[r²SCAN] Zr3Ta2C5 (space group R-3m): cell volume (hexagonal axes, Z = 3) = 365.7 Å³